Computed values

Q: What does r2SCAN+rVV10 with HSE06 band edges give for the InAs(110)/BaHfN2(001) heterointerface?
A: The barrier height for holes going from InAs to BaHfN2 is -0.76 eV and the barrier height for electrons going from BaHfN2 to InAs is -2.61 eV.

Q: What does DFT (r2SCAN) give for the F–P complex (F_N–P_N) in α-GaN?
A: The metastable (2+/+) charge transition level above the VBM is 1.93 eV and the metastable (+/0) charge transition level above the VBM is 1.46 eV.

Q: What does HSE06 on a learned potential's paths give for Li migration by the vacancy mechanism in Li2SnSe3 in Cc (charge: 1, path: the easiest)?
A: The migration energy is 0.44 eV.

Task: estimate the r2SCAN with HSE06 band edges result for substitutional Pr on the Li site (Pr_Li) in LiSi2N3 in Cmc2_1.
Answer: ZPL (h⁺ capture at q = +1) 3.92 eV, reorganisation energy λ for hole capture by a centre of charge +1 0.75 eV, mean energy of the phonons coupled to hole capture by a centre of charge +1 82 meV, lower limit of the Huang-Rhys parameter for hole capture at q = +1 9.2, classical hole capture barrier from the configuration coordinate diagram (initial charge +1) 3.34 eV and peak emission energy E_em for hole capture at charge +1 (if radiative) 3.17 eV

Task: estimate the hybrid DFT (HSE06) result for Cd2Mg4Se3Te3 in P3m1.
Answer: calculated min. direct gap 1.581 eV

Q: What does r2SCAN+U+rVV10 give for KMoCl6 in Cm?
A: The calculated band gap is 1.0 eV.

Task: estimate the HSE06+BSE result for α-CF4 in C2/c.
Answer: E_b (lowest direct exciton) 3.406 eV, optical gap (lowest bright exciton) 9.570 eV and 589 nm refractive index with excitonic contributions included 1.337

Q: What does r2SCAN+U give for CrSn2V3(PO4)6 in P1?
A: The formation energy from the elements is -2.4 eV per atom.

Task: estimate the r2SCAN+rVV10 result for SrCa2YbSb2O in I4mm.
Answer: n(Yb 5d) per atom summed over filled states 1.4, barycentre of the filled part of the Yb 5d band referenced to the Fermi energy -4.29 eV, n(Yb 4f) per atom summed over filled states 13.9, barycentre of the filled part of the Yb 4f band referenced to the Fermi energy -0.10 eV, n(Sb 5s) per atom summed over filled states 1.6 and barycentre of the filled part of the Sb 5s band referenced to the Fermi energy -9.56 eV

Q: What does DFT (r2SCAN) give for In4C in P-3m1?
A: The calculated band gap is 0.0 eV.

Task: estimate the DFT (r2SCAN) result for Fe8Al2Si in C2/m.
Answer: bulk modulus B_0 149 GPa

Task: estimate the DFT (r2SCAN) result for LaPtAlGe in Cmcm.
Answer: formation energy from the elements -1.1 eV per atom

Task: estimate the DFT (r2SCAN) result for Hf6CoBi2 in P-62m.
Answer: free-carrier plasma frequency 3.28 eV, root mean square (RMS) electron velocity on the Fermi surface 3.99 ×10⁵ m/s, ρλ 18.3 ×10⁻¹⁶ Ω m², ω_p,min 1.71 eV, max. plasma freq. 5.15 eV and resistivity scaling figure of merit ρλ for the best axis 7.52 ×10⁻¹⁶ Ω m²

Task: estimate the r2SCAN+U and HSE06 result for Ba3Fe3NbSi2O14 in P321.
Answer: piezoelectric stress coefficient e_33 maximized over crystal orientation 0.46 C m⁻², effective d_33 along the optimum direction 7.2 pC/N, maximum shear piezoelectric response d_shear 14.4 pC/N, unsigned hydrostatic piezo coefficient d_h 0.0 pC/N, maximum longitudinal g coefficient 62.0 mV m/N and maximum piezoelectric coupling k² for the thickness mode 1.5 %

Task: estimate the DFT (r2SCAN) result for Pb4O(PO4)2 in P2_1/c.
Answer: b-axis hole effective mass 2.6 m_e, effective mass of holes at 2° to the a-axis 3.1 m_e and hole effective mass at 2° from the c* axis 26 m_e

Q: What does DFT (r2SCAN) give for La6Zn2In in Immm?
A: The cell volume per atom is 32 Å3/atom.

Q: What does DFT (r2SCAN) give for Na3POSe3 in Cmc2_1?
A: The electron m* (∥ b) is 0.34 m_e, the effective mass of electrons along the crystallographic a axis is 0.35 m_e and the m_e*[001] is 1.4 m_e.

Q: What does DFT (r2SCAN) give for LaRh2Zn2 in I4/mmm?
A: The σ_abs/V for a small spherical nanoparticle in water at λ = 400–700 nm is 16 μm²/μm³ and the σ_abs/V for a small spherical nanoparticle in water at λ = 700–1350 nm is 4.8 μm²/μm³.

Task: estimate the DFT-PBEsol result for BaAg3Pb in I4mm.
Answer: cell volume per atom 26 Å3/atom

Q: What does r2SCAN with HSE06 band edges give for antisite Sb on the O sublattice (Sb_O) in La3SbO3 in C2/m (site 4i at 0.06 0 0.2, in the growth that favours it most) (remark: further charges may be stable)?
A: The E_form at the VBM (q = 0) is 2.31 eV and the E_form at the VBM (q = -1) is 2.32 eV.

Q: What does DFT (r2SCAN) give for substitutional Sb on the Fe site (Sb_Fe) in linzhiite (FeSi2) (1 in 8) (remark: doubtful)?
A: The energy of substitution is 6.5 eV.

Task: estimate the DFT (r2SCAN) result for Hf2Pd3Au3 in R32.
Answer: magnitude of e²qQ/h at the Pd site 121 MHz and maximum palladium nuclear quadrupole resonance (NQR) frequency 36.2 MHz

Task: estimate the DFT (r2SCAN) result for La2CoCu3 in Pmm2.
Answer: V_zz(Co) 2.82 ×10²¹ V/m², electric field gradient asymmetry η at the cobalt nucleus 0.86, magnitude of e²qQ/h at the Co site 28.6 MHz and maximum cobalt nuclear quadrupole resonance (NQR) frequency 5.64 MHz

Q: What does PET-OMat-S (machine-learned potential) give for Cu4RuAl5 in P4/mmm?
A: The Hill shear modulus is 52.39 GPa, the isotropic Young's modulus in the Voigt–Reuss–Hill (VRH) scheme is 138.9 GPa, the elastic stiffness coefficient c11 is 166.2 GPa, the elastic stiffness coefficient c12 is 112.7 GPa, the elastic stiffness coefficient c13 is 112.4 GPa and the elastic stiffness coefficient c33 is 186.2 GPa.

Q: What does v2-sregTM give for MoMnIr2 in P4/mmm (remark: doubtful)?
A: The DOS within ~0.2 eV of E_F is 0.548 states/eV per atom, the average Fermi velocity is 5.192 10⁵ m/s, the spin polarisation in the vicinity of the Fermi level is -15.57 % and the largest on-site spin moment is 2.032 μB.

Task: estimate the DFT (r2SCAN) result for YMo2SbO9 in C2/c.
Answer: V_zz(Sb) -39.9 ×10²¹ V/m², electric field gradient asymmetry η at the antimony nucleus 0.05, magnitude of e²qQ/h at the Sb site 524 MHz and maximum antimony nuclear quadrupole resonance (NQR) frequency 157 MHz

Task: estimate the LAK result for LaCePt8 in P4/mmm (1 + 1 superlattice).
Answer: cell volume per atom 20 Å3/atom

Q: What does DFT (r2SCAN) give for Ag2ZnF5 in Cc?
A: The formation energy from the elements is -1.7 eV per atom.

Q: What does DFT-PBEsol give for Mg4TaNbO9 in P3c1?
A: The cell volume per atom is 11 Å3/atom.

Q: What does DFT (r2SCAN) give for Ba2CaPd2 in Immm?
A: The interband part of Im ε(ω) at a photon energy of 0.5 eV is 29, the interband part of Im ε(ω) at a photon energy of 0.75 eV is 22, the interband part of Im ε(ω) at a photon energy of 1 eV is 23, the interband part of Im ε(ω) at a photon energy of 1.25 eV is 19, the interband part of Im ε(ω) at a photon energy of 1.5 eV is 16 and the interband part of Im ε(ω) at a photon energy of 2 eV is 12.

Task: estimate the r2SCAN + spin-orbit coupling result for electron transport in InMoO4F in C2/m.
Answer: (PF/τ)_max (300 K) 11 ×10¹⁰ W/(m K² s), (PF/τ)_max (600 K) 18 ×10¹⁰ W/(m K² s) and (PF/τ)_max (900 K) 20 ×10¹⁰ W/(m K² s)

Task: estimate the r2SCAN with HSE06 band edges result for substitutional K on the Ba site (K_Ba) in BaZn2(AsO4)2 in P2_1/c (in the growth that favours it most).
Answer: midgap formation energy 0.50 eV